DFT (r2SCAN) gives NbNi3 on InAlAs2(001) an interfacial energy σ of 1.08 J/m². DFT (r2SCAN) gives Zr2Cu/ZnO(0001) an interfacial energy σ of -4.41 J/m². DFT (r2SCAN) predicts that α-FeSi2/Si(100), with Li segregation has an interfacial energy σ of 0.94 J/m². DFT (r2SCAN) predicts that Ta on GaAs(001) has an interfacial energy σ of 0.649 J/m². DFT (r2SCAN) predicts that Ca on 6H-SiC(000-1) has an interfacial energy σ of 0.92 J/m². DFT (r2SCAN) predicts that Ca/GaSb(100) has an interfacial energy σ of -3.18 J/m². DFT (r2SCAN) gives TiRu/6H-SiC(000-1) an interfacial energy σ of 2.31 J/m². DFT (r2SCAN) predicts that Pd3B/6H-SiC(0001) has an interfacial energy σ of 1.19 J/m². DFT (r2SCAN) predicts that HfSi/Si(111), with Bi segregation has an interfacial energy σ of 1.26 J/m². DFT (r2SCAN) gives Sb/β-Ga2O3(001) an interfacial energy σ of 1.22 J/m². DFT (r2SCAN) gives Hf2Ga/c-BN(001) an interfacial energy σ of 3.02 J/m². DFT (r2SCAN) gives MgIr2/GaP(110) an interfacial energy σ of 0.59 J/m². DFT (r2SCAN) predicts that ZrNi3/AlGaSb2(001) has an interfacial energy σ of 0.75 J/m². DFT (r2SCAN) predicts that Ni2Si on SiGe(001) has an interfacial energy σ of 1.24 J/m². DFT (r2SCAN) predicts that Cr/c-BN(110) has an interfacial energy σ of 3.78 J/m². DFT (r2SCAN) predicts that Ni2Si/AlGaAs2(001) has an interfacial energy σ of 1.56 J/m².